Calculations on tetragonal LaPdZnSi2 [I-4m2] with r²SCAN yield a Si–Si nearest-neighbor distance of 2.41 Å, a shortest Pd–Si distance of 2.51 Å, a shortest Zn–Si distance of 2.51 Å and a shortest La–Si distance of 3.21 Å. Calculations on Zr2Ni17 [R-3m] with r²SCAN yield a Ni–Ni nearest-neighbor distance of 2.32 Å and a shortest Zr–Ni distance of 2.80 Å. With PBEsol, we obtain for monoclinic Hf2Zr2Zn2In5 [Pm] a volume per atom of 20.1 Å³ per atom. With r²SCAN+rVV10, we obtain for monoclinic Sr2B2O5(001) grown on orthorhombic Sc2Se3(001) an interface separation energy of 1.18 J m-2, a minimum distance across the interface d_min of 2.00 Å and an interfacial dipole shift of -2.45 eV. With HSE06, we obtain for H_i-F_O in hafnon (HfSiO4) (remark: some electrons of F_O–H_i(-4) may be the host's own) a metastable (3-/4-) transition level above the valence band of 6.67 eV and a metastable (3-/4-) transition level below the conduction band of 0.57 eV. With r²SCAN+rVV10, we obtain for hexagonal La10Si8O3(10-10) grown on orthorhombic GeSe(100) a minimum distance across the interface d_min of 2.47 Å and an interfacial dipole shift of -1.11 eV. Calculations on electrons in BaSr4Te5 [I4/mmm] with r²SCAN+SOC yield a Seebeck coefficient at 600 K and a carrier concentration of 1e+18 cm⁻³ of -547 μV K⁻¹, a Seebeck coefficient at 600 K and a carrier concentration of 1e+19 cm⁻³ of -351 μV K⁻¹, a Seebeck coefficient at 600 K and a carrier concentration of 1e+20 cm⁻³ of -171 μV K⁻¹ and a Seebeck coefficient at 600 K and a carrier concentration of 1e+21 cm⁻³ of -47 μV K⁻¹. Calculations on orthorhombic BaSn2O3 [Pca21] with r²SCAN+rVV10 yield an EFG tensor eigenvalue Vzz for Ba of -12.7 ×10²¹ V/m², an asymmetry parameter η of the Ba EFG tensor of 0.76, a size of the Ba NMR quadrupolar coupling CQ of 72.5 MHz and a highest Ba NQR frequency of 39.6 MHz. With r²SCAN, we obtain for tetragonal Ti4Co5Ga [P4/mmm] an average partial charge on titanium by Bader partitioning of 1.34 e, an average partial charge on cobalt by Bader partitioning of -1.10 e and an average partial charge on gallium by Bader partitioning of 0.12 e. With r²SCAN, we obtain for the Mössbauer hyperfine parameters of 193Ir in tetragonal TiFeCo2Ir2Al2 [P-4m2] an iridium isomer shift referenced to metallic iridium of 1.08 mm/s. With AM05, we obtain for trigonal Ni2AgCuIn2 [P3m1] (remark: doubtful: it includes the strain energy of another functional's geometry) a heat of formation of 0.00 eV per atom. With r²SCAN, we obtain for orthorhombic RhPTe [Pca21] a me* of 1.10 m0. With B3PW91, we obtain for orthorhombic BiSbTe [Pnma] a calculated smallest direct gap of 0.822 eV. Calculations on Ni5Zn4Al [P4/mmm] with r²SCAN yield a nickel 3d occupation number per atom of 9.0, an occupied Ni 3d band center relative to the Fermi level of -1.97 eV, a zinc 3d occupation number per atom of 10, an occupied Zn 3d band center relative to the Fermi level of -7.47 eV, an aluminum 3p occupation number per atom of 2.6 and an occupied Al 3p band center relative to the Fermi level of -4.58 eV. Calculations on monoclinic Cs3Bi2UTe6 [C2/m] with r²SCAN+rVV10 yield a shortest Bi–Te distance of 3.17 Å, a shortest U–Te distance of 3.19 Å and a shortest Cs–Te distance of 3.78 Å. With r²SCAN, we obtain for orthorhombic Cu7Cd4As [Pnnm] a bare conduction-electron plasma energy Ep of 4.26 eV, a smallest eigenvalue of the unscreened plasma frequency tensor of 4.04 eV, a lowest bulk plasmon energy of 10.89 eV, a quasi-static Q_LSPR (−ε1/ε2) at 633 nm of 0.55, a solar-weighted absorptance of an optically thick sample of 31 % and a luminous transmittance of a 10 nm thick film of 21 %. With r²SCAN with HSE06 band edges, we obtain for N on O's site in Sr3W2O9 [C2/c] (site 8f at 0.16 0.01 0.41, in the growth that favours it most) (remark: further charges may be stable) a formation energy ΔEf with the Fermi level at the center of the bandgap of 1.77 eV. With r²SCAN, we obtain for triclinic Yb4Zr3O12 [P1] a heat of formation of -3.62 eV per atom. Calculations on B4N3P [Cm] with GFN1-xTB (tight binding) yield a volume per atom of 7.4 Å³ per atom. With r²SCAN, we obtain for monoclinic YNi3Zn9 [C2/m] a bandwidth of hyperbolic dispersion of 0.00 eV and a ⟨ε2^inter⟩ (800–2500 nm) of 48. With r²SCAN, we obtain for rhombohedral La3Rh8Pt [R-3m] a bare conduction-electron plasma energy Ep of 3.62 eV, a smallest eigenvalue of the unscreened plasma frequency tensor of 3.03 eV, a lowest bulk plasmon energy of 10.51 eV, a quasi-static Q_LSPR (−ε1/ε2) at 633 nm of 0.38, a solar-weighted absorptance of an optically thick sample of 35 % and a luminous transmittance of a 10 nm thick film of 18 %. Calculations on aeschynite-type YCrWO6 with HSE06 yield a high-frequency dielectric constant of 4.77, a refractive index (RI) of 2.19, a n_max − n_min of 0.093, an optical reflectivity at photon energies below Eg of 0.138 and an electronic polarisability of 13.7 Å³ per formula unit. Calculations on tetragonal ScTa2Os5B2 [P4/mbm] with r²SCAN yield a net spin moment of 0.00 μB per atom. Calculations on rhombohedral InGeO2 [R3m] with linear response in r²SCAN yield a λep of 2.21.